Heusler AlRu2Ta was studied in DFT (LDA), where its unit cell volume equals 224.8 Å³ and its number of formula units Z equals 4.
Ba3MgTe4 [#221] was studied in WC, where its unit-cell volume equals 312.4 Å³ and its number of atoms in the cell equals 8.